First-principles data

GdTi6Sn4 (space group R-3m, #166) by r2SCAN -> site-resolved magnetic moment (Gd) 7.15 Bohr magnetons, site-resolved magnetic moment (Ti) -0.90 Bohr magnetons
K2PtICl3 (space group Amm2, #38) by r2SCAN+rVV10 -> m*_DOS (electrons) 1.0 m_0, conduction-band effective DOS at 300 K 2.5e+19 cm⁻³, energy offset of the second conduction band from the first 3.25 eV, hole eff. mass 1.8 m_0, m*_DOS,h 6.4 m_0, effective valence band density of states (300 K) 4.1e+20 cm⁻³
Sr2AuP (space group P21/m), electrons by HSE06 with spin–orbit coupling -> Seebeck coefficient α for a doping density of 1e+18/cm³ at 900 K -610 uV/K, Seebeck coefficient α for a doping density of 1e+19/cm³ at 900 K -425 uV/K, Seebeck coefficient α for a doping density of 1e+20/cm³ at 900 K -238 uV/K, Seebeck coefficient α for a doping density of 1e+21/cm³ at 900 K -115 uV/K
Zr2Fe5SiB2 (space group Pm) by HSE06 -> calculated E_gap 0.00 eV
FeNi7 (space group P4/mmm, #123) by r2SCAN -> maximum local magnetic moment 3.12 Bohr magnetons, μ0M 1.09 T, abs((N_↑ − N_↓)/(N_↑ + N_↓)) at EF 72 %, ferromagnetic stabilization energy relative to the lowest competing magnetic order 34 meV per magnetic atom
CuNi2S4 (space group Cmmm, #65) by HSE06 -> calculated E_gap 0.00 eV
Na2AgScCl6 (space group R3, #146) by r2SCAN+rVV10 shifted to the HSE06 gap -> E_onset (direct absorption, α = 1/μm) 4.70 eV, calculated energy difference ΔE (absorption onset minus band gap) 0.12 eV, E_onset (direct absorption, α = 10/μm) 4.74 eV, coefficient of direct absorption for 589 nm light 0.00 per μm, ideal solar cell efficiency for a 0.5 μm thick absorber with direct absorption only 0.0 %
Sc6BiSb2As3 (space group C2/m, #12) by r2SCAN -> rigidity modulus 47.3 GPa, Young's modulus of elasticity 118 GPa, transverse contraction ratio 0.25, density ρ 5.67 g/cc, bulk modulus B 79.4 GPa, Ranganathan–Ostoja-Starzewski anisotropy index 0.63
Pb4Zn4S7Se (space group P3m1, #156), on the lattice of Pb4Cd4S7Se by r2SCAN -> calculated E_gap 0.71 eV
ordered CuS0.5Te0.5 (space group I-42d, #122) by PBEsol -> density of electronic states g(E) within roughly 0.2 eV on either side of the Fermi level 0.665 states/eV per atom
BaPbO3 (space group Imma) by r2SCAN -> C44 50.9 GPa, C55 23.7 GPa, C66 21.5 GPa
Fr2TlInF6 (space group Fm-3m, #225) by HSE06 -> calculated direct gap Eg^dir 5.93 eV, calculated band gap including spin-orbit coupling 5.28 eV, calculated direct band gap with SOC 5.79 eV
Mg3Rh2In2 (space group R-3m, #166) by r2SCAN -> Im ε_inter at ħω = 0.5 eV 59, Im ε_inter at ħω = 0.75 eV 28, Im ε_inter at ħω = 1 eV 19, Im ε_inter at ħω = 1.25 eV 13, Im ε_inter at ħω = 1.5 eV 12, Im ε_inter at ħω = 2 eV 13
MoSeS (space group P-6m2, #187), at 300 K by r2SCAN+rVV10 -> 50% quantile of the κL-weighted phonon frequency distribution 86 1/cm, 90% quantile of the κL-weighted phonon frequency distribution 150 1/cm
LaCe2Cu2Al7 (space group R-3m, #166) by r2SCAN -> principal EFG component Vzz at the La site 8.37 ×10²¹ V/m², asymmetry parameter of the electric field gradient at La 0.01, abs(CQ) for La 41.7 MHz, maximum lanthanum nuclear quadrupole resonance (NQR) frequency 8.93 MHz, principal EFG component Vzz at the Cu site -0.88 ×10²¹ V/m², asymmetry parameter of the electric field gradient at Cu 0.06
Rb6PbBr8 (space group R-3) by r2SCAN+rVV10 shifted to the HSE06 gap -> E_onset (direct absorption, α = 1/μm) 4.99 eV, calculated energy difference ΔE (absorption onset minus band gap) 0.06 eV, E_onset (direct absorption, α = 10/μm) 4.99 eV, coefficient of direct absorption for 589 nm light 0.00 per μm, ideal solar cell efficiency for a 0.5 μm thick absorber with direct absorption only 0.0 %
Au(001) bonded to TiC(001) by r2SCAN+rVV10 -> interfacial work of separation 2.15 J m-2, metal–substrate work of adhesion Wa (not exceeding 2σ_metal) 2.15 J m-2, equilibrium wetting angle θeq 57.0 °, vertical distance across the interface 2.20 Å
NiRuSi (space group Pnma, #62) by HSE06 -> calculated E_gap 0.00 eV
YAsP4 (space group P21/m, #11), at 600 K by r2SCAN -> third-order anharmonic force in classically sampled thermal configurations as a percent of the harmonic force 23, Γ_4ph as a percentage of Γ_total for heat-carrying phonons 7, tunnelling contribution as a percentage of thermal conductivity 3
GeTiSe3 (space group R-3, #148) by LDA (remark: doubtful: it includes the strain energy of another functional's geometry) -> formation energy -0.69 eV per atom
Ba2PdGa3Al4 (space group P-4m2, #115) by r2SCAN -> abs. cross section per particle volume (small sphere in water, 400–700 nm) 13 μm²/μm³, abs. cross section per particle volume (small sphere in water, 700–1350 nm) 6.0 μm²/μm³
W2MoAl (space group P42/mmc, #131) by PBEsol -> density of electronic states g(E) within roughly 0.2 eV on either side of the Fermi level 0.424 states/eV per atom, G_Hill 144.5 GPa, polycrystalline Young's modulus (Hill) 365.6 GPa, elastic stiffness constant C11 517.6 GPa, elastic stiffness constant C12 123.7 GPa, elastic stiffness constant C13 137.6 GPa
RaSb2Cl12 (space group P1) by r2SCAN+rVV10 -> principal EFG component Vzz at the Ra site 4.64 ×10²¹ V/m², asymmetry parameter of the electric field gradient at Ra 0.37
Ru2ZnP (space group Cmcm, #63) by r2SCAN -> average interband ε₂ between 800 and 2500 nm 17
Mn2Ge (space group P63/mmc, #194), +4.5% shear strain between [0001] and [11-20] by OFR2 -> density of electronic states g(E) within roughly 0.2 eV on either side of the Fermi level 0.731 states/eV per atom, spin polarization P close to the Fermi level -13.09 %, maximum site-projected spin moment 2.635 Bohr magnetons, strain energy 3.192 meV per atom, tangential stress 1.726 GPa
SrCo(CO3)2 (space group P-1, #2) by r2SCAN+U -> m*_DOS (electrons) 20 m_0, conduction-band effective DOS at 300 K 2.2e+21 cm⁻³, energy separation to the next conduction band of the same spin 0.75 eV, hole eff. mass 4.0 m_0, m*_DOS,h 4.2 m_0, effective valence band density of states (300 K) 2.2e+20 cm⁻³
K3H2Br (space group P-3m1, #164) by HSE06 -> calculated direct gap Eg,dir 4.843 eV
Y4Ta2Ge3C3 (space group C2/c) by r2SCAN -> number of 4d electrons per yttrium atom in filled states 2.0, number of 5d electrons per tantalum atom in filled states 3.7, number of 4s electrons per germanium atom in filled states 1.4, germanium 4s band centre (filled states only, Fermi level at zero) -8.77 eV, number of 4p electrons per germanium atom in filled states 2.9, germanium 4p band centre (filled states only, Fermi level at zero) -2.99 eV
Pd3AgAu4 (space group C2/m) by r2SCAN -> formation energy -0.09 eV per atom
Ni2In (space group Pnma, #62) by PBEsol -> density of electronic states g(E) within roughly 0.4 eV on either side of the Fermi level 0.767 states/eV per atom
Ba2SrAlO (space group P4/mmm) by r2SCAN+rVV10 -> net magnetization 0.00 Bohr magnetons per atom
Y3Al11 (space group Immm, #71) by r2SCAN -> number of 4d electrons per yttrium atom in filled states 2.3, yttrium 4d band centre (filled states only, Fermi level at zero) -2.47 eV, number of 3p electrons per aluminum atom in filled states 2.2, aluminum 3p band centre (filled states only, Fermi level at zero) -3.77 eV